Simulation summary

CrMoNi8 [P4/m] was studied in WC (remark: doubtful: it includes the strain energy of another functional's geometry), where its ΔE_mix vs. I4/m CrNi4 and I4/m MoNi4 equals 5.504 meV/atom.